First-principles data

| formula | space group | case | theory | result |
|---|---|---|---|---|
| Ca₃NaO₆Sb | R3̄c | element: Sb | a learned potential, harmonic, on a structure that the potential relaxed and DFT didn't | ratio of the lowest phonon gap's upper edge to its lower (1 if there is no gap) by a learned potential 1.05; zero-point energy by a learned potential 61.8 meV per atom; vibrational entropy at 298 K by a learned potential 216 J/(mol K); mean frequency of Sb's vibrations by a learned potential 256 cm⁻¹; root-mean-square displacement of Sb along one axis at 298 K by a learned potential 0.055 Å |
| Li₂O₆TeTi | R3 | - | a learned potential, harmonic, on a structure that the potential relaxed and DFT didn't | ratio of the lowest phonon gap's upper edge to its lower (1 if there is no gap) by a learned potential 1.05; zero-point energy by a learned potential 77.5 meV per atom; vibrational entropy at 298 K by a learned potential 147 J/(mol K) |
| Ge₂LaRu₂ | I4/mmm | element: Ge | a learned potential, harmonic, on a structure that the potential relaxed and DFT didn't | ratio of the lowest phonon gap's upper edge to its lower (1 if there is no gap) by a learned potential 1; zero-point energy by a learned potential 32.4 meV per atom; vibrational entropy at 298 K by a learned potential 163.0 J/(mol K); mean frequency of Ge's vibrations by a learned potential 202 cm⁻¹; root-mean-square displacement of Ge along one axis at 298 K by a learned potential 0.070 Å |
| bismuth oxysulphide (Bi2O2S) | P3̄ | - | a learned potential, harmonic, on a structure that the potential relaxed and DFT didn't | ratio of the lowest phonon gap's upper edge to its lower (1 if there is no gap) by a learned potential 1.18; zero-point energy by a learned potential 39.5 meV per atom; vibrational entropy at 298 K by a learned potential 166.5 J/(mol K) |